Computed values

r2SCAN+U run on tetragonal VAlSbO6 [P42nm], at 300 K finished: median phonon MFP for thermal transport = 82 nm, κ-weighted median phonon speed = 4.5 km s⁻¹, median lifetime of heat-carrying phonons = 19 ps
Boltzmann equation in r2SCAN run on orthorhombic TbBS3 [Pna21] finished: Wigner coherence term as a fraction of the total lattice thermal conductivity at 300 K (r2SCAN, Boltzmann transport) = 8.00 %, highest-to-lowest directional ratio of lattice thermal conductivity κl at 300 K obtained by solving the BTE with r2SCAN force constants = 1.27, κ_lat along the lowest-conductivity axis (T = 300 K, BTE, r²SCAN) = 1.74 W m⁻¹ K⁻¹, average phonon linewidth-to-frequency ratio at 300 K from the Boltzmann transport equation with r2SCAN = 2.20 %, mean phonon thermal conductivity at 300 K calculated with the r2SCAN functional = 2.04 W m⁻¹ K⁻¹
DFT (r2SCAN) run on hexagonal In3Lu5 [P63/mcm] finished: ΔHf = -0.4 eV/atom
r2SCAN+rVV10 run on C5H11O6P [P-1] finished: mean Bader effective charge QB of C = 0.57 e, mean Bader effective charge QB of H = 0.12 e, mean Bader effective charge QB of P = 3.87 e, mean Bader effective charge QB of O = -1.33 e